DFT results

1. Sm<sub>2</sub>Ti<sub>2</sub>O<sub>5</sub>S<sub>2</sub> (space group I4/mmm), Mg dopant on a Sm site: r2SCAN with HSE06 band edges (remark: further charges may be stable) unpaired electrons outside 4f shells (charge 0) 1, unpaired electrons outside 4f shells (charge -1) 0.00